With r²SCAN, we obtain for MnRu (space group Imma, no. 74) (remark: another spin order may be lower) a net moment per formula unit of 3.64 μB.
Calculations on CaGd3Pt2Si6 (space group P6/mmm, no. 191) with PBE+U (remark: another spin order may be lower) yield a total spin moment of 22.13 μB per formula unit.
With r2SCANh, we obtain for gadolinium aluminate perovskite (remark: in its own antiferromagnetic order) a net moment per formula unit of 0.00 μB.
Calculations on magnesium cyanamide (space group C2/m, no. 12) with r²SCAN yield a total spin moment of 0.00 μB/formula unit.
Calculations on Fe4O5 (space group Cmcm, no. 63) with r2SCAN+U yield a magnetic moment per formula unit of 0.00 μB.
Calculations on delafossite YCuO2 (space group R-3m, no. 166) with r2SCAN+U yield a total magnetic moment of 0.00 μB per formula unit.
With r²SCAN, we obtain for Cd3ZnSe4 (space group I-42m, no. 121) a total spin moment of 0.00 μB/formula unit.
Calculations on Fr3Pu2Cl8 (space group P-1, no. 2) with r2SCAN+rVV10 yield a magnetic moment of 11.00 μB/formula unit.
With HSEsol, we obtain for Cd2GeSe4 (space group I-4, no. 82) a net moment per formula unit of 0.00 μB.
Calculations on HfTa5Mn6 (space group Cmmm, no. 65) with r²SCAN yield a magnetic moment per formula unit of 0.00 μB.
With r²SCAN, we obtain for Na2ZnTiO4 (space group C222_1, no. 20) a total magnetic moment of 0.00 μB per formula unit.
With PBEsol, we obtain for Sr2CdFeO4 (space group I4/mmm, no. 139) (remark: another spin order may be lower) a magnetic moment of 3.19 μB/formula unit.